First-principles data

Calculations on tetragonal ScCrAsO₆ (No. 102) with r²SCAN + SOC yield an orbital moment per Cr atom (M ∥ c) of -0.030 Bohr magnetons and an orbital magnetic moment of chromium with spins along the a axis of -0.034 Bohr magnetons.
Calculations on monoclinic ScPd₈Bi₂ (No. 12) with r²SCAN yield a ħω_p of 3.35 eV, an rms band velocity at the Fermi level of 4.13 ×10⁵ m/s, an interconnect figure of merit ρλ of 20.0 ×10⁻¹⁶ Ω m², a smallest principal plasma frequency of 2.96 eV, a maximum plasma frequency of 3.82 eV and a resistivity scaling figure of merit ρλ for the best axis of 15.9 ×10⁻¹⁶ Ω m².
With r²SCAN, we obtain for monoclinic CaMn₂Bi₂ (No. 11) a single-crystal elastic constant C11 of 74.4 GPa, a single-crystal elastic constant C12 of 25.1 GPa, a single-crystal elastic constant C13 of 26.4 GPa, a single-crystal elastic constant C22 of 79.3 GPa, a single-crystal elastic constant C23 of 22.3 GPa and a single-crystal elastic constant C33 of 66.3 GPa.
Calculations on orthorhombic WCoB (No. 62) with PBEsol with the coupling to phonons yield a Sommerfeld constant γ of 1.48 mJ/(mol K²).
Calculations on Ce_In in tetragonal ordered In₀.₅Ga₀.₅N (No. 122) with r²SCAN with HSE06 band edges (remark: further charges may be stable) yield a (+1/0) defect level above the top of the valence band of 1.29 eV.
Calculations on rhombohedral manganese metastannate (No. 148) (cell parameters taken from MgSnO₃) with HSE yield a calculated band gap Eg of 2.3 eV.
Calculations on rhombohedral Ti₂VMoB₈ (No. 160) with r²SCAN yield a formation energy from the elements of -0.8 eV atom⁻¹.
Calculations on rhombohedral YAg₂Au₄Al (No. 166) with r²SCAN yield a ħω_p (intraband, unscreened) of 5.95 eV, a lowest unscreened intraband plasma energy over electric-field directions of 5.33 eV, a lowest plasmon energy of 11.40 eV, a plasmonic quality factor −ε1/ε2 at 633 nm of 0.73, an αs (opaque sample) of 28 % and a luminous transmittance of a 10 nm thick film of 23 %.